Simulation summary

r²SCAN+rVV10 gives Pm-3m BaNbO3(110) on I-42d CuInSe2(110) a shortest interfacial contact distance of 2.23 Å and an interface dipole potential of -1.07 eV.
HSE06 + spin-orbit coupling predicts that Sr2Bi2O2Se3 [C2/m, No. 12] has a σ/τ at zero doping and T = 600 K of 4.7e-05 ×10¹⁸ per Ω m s and a σ/τ at zero doping and T = 900 K of 0.0050 ×10¹⁸ per Ω m s.
r²SCAN+rVV10 predicts that the (20-1) surface of In5Te [Cm] has a surface formation energy of 0.4 J m⁻².
r2SCAN predicts that NaBaLaH6 [P3, No. 143] has an E_g (r2SCAN, no SOC) of 3.05 eV.
r2SCAN gives Rb2K3AuO2Te [Pmm2, No. 25] a ρ_calc of 3.783 g/cm³, a mean nearest-neighbour distance of 2.592 Å, a lattice parameter a of 5.387 Å, a b-axis lattice constant of 5.537 Å, a lattice constant c of 9.489 Å and an average nearest-neighbor distance at the 2-coordinate Au site of 2.002 Å.
HSE06 predicts that the (103) surface of scandium sesquisulfide [Fddd, No. 70] (outermost layer Sc2S3, subsurface Sc2S3, from the bulk band edges) has a valence band maximum below the vacuum level of 6.1 eV.
r2SCAN predicts that Fe2Ga3 [I4/mmm, No. 139] has a ρ_calc of 7.88 g/cm³, a decomposition energy ΔE_d (compound minus competing phases) of 164 meV/atom, an energy of cohesion of 3.52 eV/atom and a D(E_F) of 0.49 per eV per atom.
PBEsol predicts that ZrNiCuIn [F-43m] has an elastic stiffness coefficient c44 of 80.59 GPa, a polycrystalline Poisson's ratio ν (Hill average) of 0.325, a longitudinal sound velocity v_l (polycrystalline) of 5.035 km/s, a speed of sound (shear waves, polycrystal) of 2.565 km/s and a Debye temperature from elastic constants of 343.2 K.
r²SCAN+rVV10 shifted to the HSE06 gap gives Ba2SrAs2 [P21/c, No. 14] a calculated offset of the absorption onset above the band gap of 0.07 eV, an absorption threshold for vertical transitions at α = 10 μm⁻¹ of 2.27 eV, an absorption coefficient at 589 nm from direct transitions of 5.4 per μm and an ideal PCE at 0.5 μm absorber thickness (direct transitions only) of 22.4 %.
r2SCAN gives BNN [P4bm, No. 100] an energy above the convex hull of 12 meV/atom, an energy of cohesion of 6.50 eV/atom and a ρ_calc of 5.27 g/cm³. Measurements on NaBa2Nb5O15 (phase not stated) find a density of 5.41 g/cm³ (single crystal).
r2SCAN gives BaCoNiP2 [I-4m2, No. 119] a B_0 of 83 GPa.
r2SCAN predicts that GaSnSbO6 [P-31c, No. 163] has an absolute value of eQV_zz/h at the oxygen nucleus of 7.09 MHz and a highest ν_NQR(O) of 2.00 MHz.